Calculated properties

AlLiO2 [P3m1] was studied in PET-OMAD-S (machine-learned potential), where its conventional cell volume equals 34.78 Å³ and its number of formula units Z equals 1.
Within r2SCAN+D3(BJ), WC-type NNb is found to have a volume of the unit cell of 21.49 Å³, a number of atoms in the cell of 2 and a volume per atom of 10.74 Å³.
Within PBE, α-Ge is found to have a unit cell volume of 192.3 Å³, a number of atoms in the cell of 8 and a volume per atom of 24.04 Å³.
Within PBEsol, Al2N5Sc3 [Immm] is found to have a cell volume of 201.9 Å³ and a number of formula units Z of 2.
GaMg2 [P-62m] was studied in PBEsol, where its volume of the conventional unit cell (Z = 2) equals 119.5 Å³.
Within r2SCAN, PtSbTe [Pmn21] is found to have a conventional cell volume (6 atoms) of 150.5 Å³ and a volume per atom of 25.09 Å³.
Within PBEsol, PbFCl-type FNdS is found to have a unit cell volume of 102.9 Å³ and a number of atoms in the cell of 6.
Within r2SCAN, CoGe4Pd [R-3m] is found to have a unit cell volume (hexagonal axes) of 293.2 Å³ and a number of atoms in the cell of 18.
Within TM, RaCd2P2 [P-3m1] is found to have a volume of the unit cell (Z = 1) of 130.2 Å³ and a volume per atom of 26.03 Å³.
Ti7V [P-6m2] was studied in MACE-MPA-0 (machine-learned potential), where its conventional cell volume equals 134.6 Å³, its number of atoms in the cell equals 8 and its volume per atom equals 16.82 Å³.
Within r2SCAN, Co2O4Si [I-42d] is found to have a unit-cell volume of 317.8 Å³ and a number of atoms in the cell of 28.
F6SrZn2 [P-31m] was studied in r2SCAN, where its cell volume V (Z = 1) equals 127.3 Å³.
Within r2SCAN, F3FrPb [Pm-3m] is found to have a volume of the conventional unit cell (Z = 1) of 114.4 Å³.
AlLaMgO4 [Aem2] was studied in PBEsol, where its unit cell volume (Z = 4) equals 363.8 Å³.
Within r2SCAN+U, Cl7K3U [Cm] is found to have a volume of the unit cell (Z = 2) of 696.5 Å³ and a volume per atom of 31.66 Å³.
GeMn2Rh3 [Cmmm] was studied in PET-OMat-S (machine-learned potential), where its unit cell volume equals 339.8 Å³ and its number of formula units Z equals 4.
Within r2SCAN, CdZn2SeTe2 [I-4m2] is found to have a unit-cell volume (Z = 2) of 342.7 Å³.
MoN2W2Zr [Amm2] was studied in r2SCAN+SOC, where its unit cell volume (Z = 2) equals 158.4 Å³ and its volume per atom equals 13.20 Å³.
Within PBEsol, TiPdGe [P-62m] is found to have a unit cell volume (Z = 3) of 137.2 Å³.
Cr6Ta7 [R-3m] was studied in PBEsol, where its unit cell volume (hexagonal axes, Z = 3) equals 580.2 Å³ and its volume per atom equals 14.88 Å³.
Within r2SCANh, spinel N4Sn3 [Fd-3m] is found to have a unit cell volume of 729.1 Å³, a number of formula units Z of 8 and a volume per atom of 13.02 Å³.
Within r2SCAN, HfNi4Zn [F-43m] is found to have a unit cell volume (Z = 4) of 298.8 Å³ and a volume per atom of 12.45 Å³.
ZrNbSi4 [F222] was studied in PET-OMat-S (machine-learned potential), where its conventional cell volume (24 atoms) equals 375.6 Å³ and its volume per atom equals 15.65 Å³.
NaTe [R3m] was studied in HSE06, where its unit cell volume (hexagonal axes, 12 atoms) equals 389.5 Å³.